{"compound": "Au3CsNa2S3", "space_group": "Pmma, No. 51", "method": "r²SCAN+rVV10", "density ρ [g/cm^3]": 6.14, "decomposition energy ΔEd (compound minus competing phases) [meV atom⁻¹]": 17}
{"compound": "Ti2Cu2Be15", "space_group": "R-3m", "method": "DFT-r2SCAN", "density ρ [g/cm^3]": 3.41, "decomposition energy ΔEd (compound minus competing phases) [meV atom⁻¹]": 9, "energy of cohesion [eV per atom]": 4.11, "density of states at the Fermi level [per eV per atom]": 0.25}
{"compound": "Fe2CuGe2", "space_group": "Pmma", "method": "DFT-r2SCAN", "density ρ [g/cm^3]": 7.88, "decomposition energy ΔEd (compound minus competing phases) [meV atom⁻¹]": 52, "energy of cohesion [eV per atom]": 4.19, "density of states at the Fermi level [per eV per atom]": 0.28}
{"compound": "GdNiSi", "space_group": "Pnma, No. 62", "method": "DFT-PBE", "density ρ [g/cm^3]": 7.73, "decomposition energy ΔEd (compound minus competing phases) [meV atom⁻¹]": 10, "energy of cohesion [eV per atom]": 5.11, "density of states at the Fermi level [per eV per atom]": 0.73}
{"compound": "zinc-blende ZnSe", "experiment": "density 5.27 g/cm³ (Irtran 4), a = 5.655 Å (zincblende (B3))", "method": "DFT-PBEsol", "density ρ [g/cm^3]": 5.341, "⟨dNN⟩ [Å]": 2.443, "unit-cell parameter a [Å]": 5.641, "average nearest-neighbor distance at the 4-coordinate Se site [Å]": 2.443}
{"compound": "LaB3C3", "space_group": "Pm-3n", "system": "no spin", "method": "DFT-PBE", "density ρ [g/cm^3]": 5.83, "energy of cohesion [eV per atom]": 6.74}
{"compound": "GePt4", "space_group": "Cmmm, No. 65", "method": "DFT-PBEsol", "density ρ [g/cm^3]": 17.85, "density of states at the Fermi level [per eV per atom]": 0.50}
{"compound": "AlBr2ScSe2", "space_group": "P-3m1, No. 164", "method": "r²SCAN+D4", "density ρ [g/cm^3]": 3.94, "decomposition energy ΔEd (compound minus competing phases) [meV atom⁻¹]": 40}
{"compound": "L12 Ir3Ti", "space_group": "Pm-3m, No. 221", "method": "DFT-PBE", "density ρ [g/cm^3]": 17.83, "decomposition energy ΔEd (compound minus competing phases) [meV atom⁻¹]": -182, "energy of cohesion [eV per atom]": 7.54, "density of states at the Fermi level [per eV per atom]": 0.73}
{"compound": "CsAu3Cd4", "space_group": "P4/mmm", "method": "r²SCAN+rVV10", "density ρ [g/cm^3]": 9.68, "decomposition energy ΔEd (compound minus competing phases) [meV atom⁻¹]": 49, "energy of cohesion [eV per atom]": 2.37, "density of states at the Fermi level [per eV per atom]": 0.35}
{"compound": "Li7NbTe2", "space_group": "P4/nmm, No. 129", "method": "DFT-r2SCAN", "density ρ [g/cm^3]": 3.02, "decomposition energy ΔEd (compound minus competing phases) [meV atom⁻¹]": 64, "energy of cohesion [eV per atom]": 2.86, "density of states at the Fermi level [per eV per atom]": 0.16}
{"compound": "CdNa2S2", "space_group": "C2/c, No. 15", "method": "DFT-r2SCAN", "density ρ [g/cm^3]": 3.05, "decomposition energy ΔEd (compound minus competing phases) [meV atom⁻¹]": 31, "energy of cohesion [eV per atom]": 2.91}
{"compound": "Li2CaSiO4", "space_group": "I-42m", "method": "DFT-r2SCAN", "density ρ [g/cm^3]": 2.97, "decomposition energy ΔEd (compound minus competing phases) [meV atom⁻¹]": -19, "energy of cohesion [eV per atom]": 5.57}
{"compound": "PdSiTi", "space_group": "Pnma, No. 62", "method": "DFT-r2SCAN", "density ρ [g/cm^3]": 6.87, "energy of cohesion [eV per atom]": 5.35, "density of states at the Fermi level [per eV per atom]": 0.13}
{"compound": "Be3CoRu2", "space_group": "P6_3/mmc, No. 194", "method": "DFT-r2SCAN", "density ρ [g/cm^3]": 8.11, "energy of cohesion [eV per atom]": 5.03, "density of states at the Fermi level [per eV per atom]": 0.65}
{"compound": "Na3NdO3", "space_group": "Imma", "method": "DFT-r2SCAN", "density ρ [g/cm^3]": 3.92}
{"compound": "melilite-type Ba2Ge2O7Zn", "method": "DFT-r2SCAN", "density ρ [g/cm^3]": 5.09, "decomposition energy ΔEd (compound minus competing phases) [meV atom⁻¹]": -22, "energy of cohesion [eV per atom]": 5.15}
{"compound": "Cs3TlTeS", "space_group": "P-1", "method": "DFT-PBE", "density ρ [g/cm^3]": 4.45, "decomposition energy ΔEd (compound minus competing phases) [meV atom⁻¹]": -3, "energy of cohesion [eV per atom]": 2.47}
{"compound": "Na4Cr3O6", "space_group": "R-3m", "method": "DFT-r2SCAN", "density ρ [g/cm^3]": 3.87, "decomposition energy ΔEd (compound minus competing phases) [meV atom⁻¹]": 39, "energy of cohesion [eV per atom]": 4.52, "density of states at the Fermi level [per eV per atom]": 0.03}
{"compound": "IrTc3", "space_group": "P6_3/mmc, No. 194", "method": "DFT-r2SCAN", "density ρ [g/cm^3]": 14.26, "energy of cohesion [eV per atom]": 6.72, "density of states at the Fermi level [per eV per atom]": 0.94}
{"compound": "Rb2B2Se7", "space_group": "C2/c", "method": "r²SCAN+rVV10", "density ρ [g/cm^3]": 4.09, "decomposition energy ΔEd (compound minus competing phases) [meV atom⁻¹]": -12, "energy of cohesion [eV per atom]": 3.63}
{"compound": "monoclinic cobalt metavanadate", "method": "r²SCAN+U+rVV10", "density ρ [g/cm^3]": 4.39, "decomposition energy ΔEd (compound minus competing phases) [meV atom⁻¹]": -23}
{"compound": "Al2CuRh", "space_group": "P4/mmm, No. 123", "method": "DFT-PBEsol", "density ρ [g/cm^3]": 7.013, "⟨dNN⟩ [Å]": 2.567, "unit-cell parameter a [Å]": 2.962, "c lattice constant [Å]": 5.947, "average nearest-neighbor distance at the 8-coordinate Rh site [Å]": 2.571}
{"compound": "BaNi2S2", "space_group": "I4/mmm", "method": "DFT-r2SCAN", "density ρ [g/cm^3]": 5.87, "decomposition energy ΔEd (compound minus competing phases) [meV atom⁻¹]": 150, "energy of cohesion [eV per atom]": 4.49, "density of states at the Fermi level [per eV per atom]": 0.32}
{"compound": "B2GeO6Sr", "space_group": "P1, No. 1", "method": "DFT-r2SCAN", "density ρ [g/cm^3]": 4.34, "decomposition energy ΔEd (compound minus competing phases) [meV atom⁻¹]": 57, "energy of cohesion [eV per atom]": 6.06}
{"compound": "BaV2O6 (barium metavanadate)", "space_group": "C2/m, No. 12", "method": "r²SCAN+rVV10", "density ρ [g/cm^3]": 4.61, "energy of cohesion [eV per atom]": 6.05}
{"compound": "rutile nickel fluoride", "experiment": "density 4.7 g/cm³ (tetragonal), cohesive energy 4.26 eV per atom (heats of formation)", "method": "DFT-PBE", "density ρ [g/cm^3]": 4.66, "decomposition energy ΔEd (compound minus competing phases) [meV atom⁻¹]": -298, "energy of cohesion [eV per atom]": 4.07}
{"compound": "cubic cobalt monogermanide", "experiment": "CoGe (Ni3Sn4 type, C2/m): density 8.24 g/cm³ (pycnometric)", "method": "DFT-r2SCAN", "density ρ [g/cm^3]": 9.10, "decomposition energy ΔEd (compound minus competing phases) [meV atom⁻¹]": 85, "energy of cohesion [eV per atom]": 4.32, "density of states at the Fermi level [per eV per atom]": 0.23}
{"compound": "pyrite-type osmium disulfide", "experiment": "density 9.47 g/cm³ (cubic), cohesive energy 5.11 eV per atom (heats of formation)", "method": "DFT-PBE", "density ρ [g/cm^3]": 9.31, "decomposition energy ΔEd (compound minus competing phases) [meV atom⁻¹]": -370, "energy of cohesion [eV per atom]": 5.21, "density of states at the Fermi level [per eV per atom]": 0.03}
{"compound": "BiF8Rh", "space_group": "P-1, No. 2", "method": "r²SCAN+rVV10", "density ρ [g/cm^3]": 5.61, "decomposition energy ΔEd (compound minus competing phases) [meV atom⁻¹]": 100, "energy of cohesion [eV per atom]": 3.45}
{"compound": "ordered Ga0.5Al0.5F2", "space_group": "F-43m, No. 216", "method": "DFT-PBE", "density ρ [g/cm^3]": 1.27, "decomposition energy ΔEd (compound minus competing phases) [meV atom⁻¹]": 134, "energy of cohesion [eV per atom]": 4.57}
{"compound": "Na3TlBr4", "space_group": "R-3m", "method": "r²SCAN+rVV10", "density ρ [g/cm^3]": 4.40, "decomposition energy ΔEd (compound minus competing phases) [meV atom⁻¹]": 15, "energy of cohesion [eV per atom]": 3.03}